1. half-Heusler NiMnSb (F-43m): AM05 cell volume 196.4 Å³, number of atoms in the cell 12, volume per atom 16.36 Å³
2. SrCaTi2O6 (Imm2): DFT-LDA cell volume 223.0 Å³, number of formula units Z 2
3. AuGeBi (P3m1): GGA-PBEsol cell volume 69.49 Å³, number of formula units Z 1
4. Ruddlesden-Popper SrLa2Al2O7: GGA-PBE cell volume 295.4 Å³, number of formula units Z 2
5. γ-tantalum oxide nitride: r²SCAN cell volume 322.6 Å³, number of atoms in the cell 24
6. Ga1 Zr2 (I4/mcm): r²SCAN cell volume (Z = 4) 244.1 Å³
7. Au1 F6 Rb1 (R-3m): optPBE-vdW cell volume (hexagonal axes, Z = 3) 403.9 Å³
8. MgSc2Au (Fm-3m): DFT-LDA cell volume 307.6 Å³, number of atoms in the cell 16, volume per atom 19.23 Å³
9. Br1 I1 Ni1 (R3m): PBE+D3(BJ) cell volume (hexagonal axes) 226.5 Å³, number of formula units Z 3
10. Al1 N3 Sc2 (P-3m1): PET-OMat-S (machine-learned potential) cell volume 63.00 Å³, number of atoms in the cell 6, volume per atom 10.50 Å³
11. K4 P2 Zn1 (R-3m): PBE+D3 cell volume (hexagonal axes, Z = 3) 714.5 Å³, volume per atom 34.02 Å³
12. columbium carbide (P6_3/mmc): PET-MAD-S 1.6 (machine-learned potential) cell volume (4 atoms) 47.51 Å³, volume per atom 11.88 Å³
13. Cu1 Ni1 Rh1 Si1 (F-43m): AM05 cell volume 185.1 Å³, number of formula units Z 4, volume per atom 11.57 Å³
14. Eu2 Ga9 Rh3 (Cmcm): r²SCAN cell volume 955.9 Å³, number of formula units Z 4, volume per atom 17.07 Å³
15. cubic perovskite barium metasilicate: r²SCAN cell volume (5 atoms) 54.50 Å³
16. Hg3 Se4 Sn3 Te2 (C2/m): r²SCAN cell volume 648.4 Å³, number of formula units Z 2
17. Lu1 O4 Y1 (Cm): r²SCAN cell volume 150.0 Å³, number of atoms in the cell 12, volume per atom 12.50 Å³
18. Cd2 Li4 Pd1 Sn1 (P4/mmm): GGA-PBE cell volume (Z = 1) 137.1 Å³
19. BaZnAg2Ga (I4mm): r2SCAN+D3(BJ) cell volume (Z = 2) 227.7 Å³, volume per atom 22.77 Å³
20. Heusler Co2FeSi: GGA-PBE cell volume 177.9 Å³, number of atoms in the cell 16, volume per atom 11.12 Å³
21. CrSe2 (P-3m1): r2SCAN+rVV10 cell volume 60.72 Å³, number of atoms in the cell 3
22. Cd2ZnS3 (Imm2): r²SCAN cell volume 278.9 Å³, number of formula units Z 2
23. As1 C2 Sb1 Y4 (P-6m2): r²SCAN cell volume (8 atoms) 170.5 Å³, volume per atom 21.31 Å³
24. Ag1 Ba5 Zn4 (P4/mmm): DFT-LDA cell volume 304.8 Å³, number of formula units Z 1